First-principles data

## β-stannous sulfide (space group Cmcm, no. 63), erbium-on-tin substitution
HSE results
remark: By its imaginary polar vibration the perfect crystal would distort at 0 K, and these numbers are for the undistorted form; 4f levels left out
transition level above valence band (+1/0): 0.57 eV
transition level below conduction band (+1/0): 0.00 eV

## InAlN2 (space group #122), v_N defect
HSE results
remark: further charges may be stable
transition level above valence band (+3/+2): 0.41 eV
transition level below conduction band (+3/+2): 2.12 eV
transition level above valence band (+2/+1): 0.51 eV
transition level below conduction band (+2/+1): 2.03 eV
transition level above valence band (+1/0): 2.51 eV
transition level below conduction band (+1/0): 0.03 eV

## Dy(IO3)3 (dysprosium iodate) (space group #14), v_O defect, site 4e at 0.22 0.21 0.82
DD-RSH-CAM results
remark: further charges may be stable; 4f levels left out
transition level above valence band (+2/+1): 2.56 eV
transition level below conduction band (+2/+1): 3.76 eV
transition level above valence band (+1/0): 2.99 eV
transition level below conduction band (+1/0): 3.33 eV

## Ca3MgO4 (space group Cmmm), O vacancy, site 4h at 0.26 0 0.5
r2SCAN with HSE06 band edges results
remark: further charges may be stable
transition level above valence band (+2/+1): 2.50 eV
transition level below conduction band (+2/+1): 3.12 eV
transition level above valence band (+1/0): 3.87 eV
transition level below conduction band (+1/0): 1.74 eV

## a-WO3, Sb_W defect, mean over sites
HSE results
remark: this method failed its lab check; a learned potential made the glass
transition level above valence band (0/-1): 1.37 eV
transition level below conduction band (0/-1): 2.40 eV
transition level above valence band (-1/-2): 3.49 eV
transition level below conduction band (-1/-2): 0.27 eV
transition level above valence band (-2/-3): 2.43 eV
transition level below conduction band (-2/-3): 1.34 eV

## B3 beryllium selenide, v_Se defect
HSE results
transition level above valence band (+2/+1): 1.80 eV
transition level below conduction band (+2/+1): 1.70 eV
transition level above valence band (+1/0): 1.90 eV
transition level below conduction band (+1/0): 1.59 eV

## Ga2TeS2 (space group #109), F_S defect
r2SCAN+rVV10 with HSE06 band edges results
transition level above valence band (+1/-1): 1.51 eV
transition level below conduction band (+1/-1): 1.50 eV

## Rb3Tl2I5 (space group #12), Te_I defect, site 2c at 0 0 0.5
HSE results
transition level above valence band (+1/0): 0.68 eV
transition level below conduction band (+1/0): 3.13 eV
transition level above valence band (0/-1): 1.21 eV
transition level below conduction band (0/-1): 2.60 eV

## C18H18Br2N2 (space group #14), S_N defect
DD-RSH-CAM results
transition level above valence band (+1/0): 2.08 eV
transition level below conduction band (+1/0): 3.67 eV
transition level above valence band (0/-1): 5.16 eV
transition level below conduction band (0/-1): 0.59 eV

## rhombohedral BaTiO3 (space group R3m), Cu on Ti's site
HSE results
remark: further charges may be stable
transition level above valence band (-1/-2): 0.98 eV
transition level below conduction band (-1/-2): 3.22 eV
transition level above valence band (-2/-3): 3.02 eV
transition level below conduction band (-2/-3): 1.19 eV

## RhAs2 (rhodium diarsenide) (space group #14), Sn_As defect, site 4e at 0.34 0.63 0.13
DD-RSH-CAM results
transition level above valence band (0/-1): 0.00 eV
transition level below conduction band (0/-1): 0.50 eV

## cubic gallium phosphide, Mg_Ga–v_P center
HSE results
transition level above valence band (-2/-3): 2.22 eV
transition level below conduction band (-2/-3): 0.02 eV

## Cd2Si2AsP3 (space group C2), Nb on Si's site
r2SCAN with HSE06 band edges results
transition level above valence band (+1/0): 0.77 eV
transition level below conduction band (+1/0): 1.14 eV
transition level above valence band (0/-1): 1.56 eV
transition level below conduction band (0/-1): 0.35 eV

## Y2MoO3(SeO3)3 (space group #2), F_O defect, site 2i at 0.08 0.6 0.38
HSE results
transition level above valence band (+1/0): 3.06 eV
transition level below conduction band (+1/0): 1.12 eV
transition level above valence band (0/-1): 3.44 eV
transition level below conduction band (0/-1): 0.75 eV

## Sr3ScP3 (space group P21/c), O on P's site, site 4e at 0.38 0.08 0.66
r2SCAN+rVV10 with HSE06 band edges results
transition level above valence band (+1/0): 1.94 eV
transition level below conduction band (+1/0): 0.41 eV

## BaSi2O2N2 (space group #60), P_Si defect
r2SCAN with HSE06 band edges results
transition level above valence band (+1/0): 4.40 eV
transition level below conduction band (+1/0): 0.03 eV